First-principles data

Ga3Te2S in Cm, #8; optB86b-vdW; cell volume V (24 atoms): 665.8 Å³
CdTeMoO6 in P-421m, #113; r2SCAN+D3(BJ); cell volume V (18 atoms): 249.9 Å³; volume per atom: 13.88 Å³
BaPtSi3 in I4mm, #107; r²SCAN; cell volume V: 197.3 Å³; number of atoms in the cell: 10; volume per atom: 19.73 Å³
Nb3WCo2Ge3 in Amm2, #38; HSE (remark: doubtful); cell volume V (Z = 2): 272.4 Å³; volume per atom: 15.13 Å³
PtPdAu2 in P2/m, #10; EAM (force field); cell volume V (12 atoms): 189.9 Å³
LaIr2 in Fd-3m; SCAN; cell volume V: 447.4 Å³; number of atoms in the cell: 24
silicon diiodide (SiI2) in P-3m1, #164; r2SCAN+D4; cell volume V: 104.0 Å³; number of atoms in the cell: 3; volume per atom: 34.67 Å³
In2GaSb2As in P3m1; SevenNet-0 (machine-learned potential); cell volume V (Z = 1): 192.3 Å³; volume per atom: 32.05 Å³
Ta7(P2O7)8 in P-1; r²SCAN; cell volume V (Z = 1): 1097 Å³
Ba3SrSi8 in R32, #155; r2SCAN+rVV10; cell volume V (hexagonal axes): 888.7 Å³; number of formula units Z: 3
YO2 in P42/mnm, #136; GGA-PBEsol; cell volume V (6 atoms): 91.27 Å³
B2 WMo in Pm-3m, #221; LDA; cell volume V (2 atoms): 30.57 Å³
Cs2Ba3SiCl4 in Immm, #71; HSEsol; cell volume V: 749.0 Å³; number of formula units Z: 2
USc6C6 in R-3, #148; r²SCAN; cell volume V (hexagonal axes, 39 atoms): 540.1 Å³; volume per atom: 13.85 Å³
SrIrIn in Pnma, #62; OFR2; cell volume V (12 atoms): 279.9 Å³; volume per atom: 23.32 Å³
CsKVBr6 in Cm; r2SCAN+U+rVV10; cell volume V: 563.6 Å³; number of atoms in the cell: 18; volume per atom: 31.31 Å³
Rb2CuRhBr6 in I4/m, #87; HSEsol; cell volume V: 543.0 Å³; number of formula units Z: 2; volume per atom: 27.15 Å³
Zr4CN3 in P4/mmm, #123; PW91; cell volume V: 99.51 Å³; number of formula units Z: 1
Zr2CSe MAX phase; r²SCAN; cell volume V: 132.0 Å³; number of atoms in the cell: 8; volume per atom: 16.50 Å³
chalcopyrite AGS; LDA; cell volume V: 325.1 Å³; number of formula units Z: 4
AuIn in P63/mmc, #194; TM; cell volume V: 87.54 Å³; number of formula units Z: 2
Al2SeS in P2/m, #10; GGA-PBEsol (remark: doubtful); cell volume V: 196.0 Å³; number of formula units Z: 2
TiGeSi in C2/c, #15; r²SCAN; cell volume V: 178.8 Å³; number of formula units Z: 4; volume per atom: 14.90 Å³
NbTa in Cmmm; GGA-PBEsol; cell volume V: 70.43 Å³; number of formula units Z: 2
rhombohedral aluminium carbide; r2SCAN+rVV10; cell volume V (hexagonal axes): 240.0 Å³; number of formula units Z: 3
gadolinium orthoarsenate (GdAsO4) in Cmcm, #63; r2SCAN+rVV10; cell volume V (Z = 4): 320.6 Å³; volume per atom: 13.36 Å³
Sn2SiGeO8 in P1; r²SCAN; cell volume V: 217.4 Å³; number of formula units Z: 1; volume per atom: 18.11 Å³
ZrV5 in Cmmm, #65; MACE-MPA-0 (machine-learned potential); cell volume V: 181.1 Å³; number of formula units Z: 2
Na2Zn2O3 in P43212, #96; PET-OMat-S+D3(BJ) (machine-learned potential); cell volume V (Z = 4): 360.2 Å³; volume per atom: 12.86 Å³
CuAuSiTe3 in P21; r²SCAN; cell volume V (12 atoms): 331.7 Å³; volume per atom: 27.64 Å³
Ba6WH6O6 in R-3, #148; r2SCAN+rVV10; cell volume V (hexagonal axes): 1066 Å³; number of atoms in the cell: 57
Na5FeO3 in Cmc21, #36; r²SCAN; cell volume V (Z = 4): 538.6 Å³; volume per atom: 14.96 Å³